Computed values

[r²SCAN+rVV10] TlTaI2Cl6 in P-1: net magnetization = 0.0 μB per atom